First-principles data

Compound; Symmetry; Method; Result
SrInAlO₄; Pnma; r²SCAN; "cell volume V 326.8 Å³; number of atoms in the cell 28"
Cr2Au; I4/mmm; SevenNet-l3i5 (machine-learned potential); "cell volume V 82.81 Å³; number of formula units Z 2"
TiNbGe₂; Cmmm; PET-OMAD-S (machine-learned potential); "cell volume V 129.0 Å³; number of formula units Z 2"
Sr₂NiAgN; P4/mmm; r²SCAN; cell volume V (Z = 1) 105.5 Å³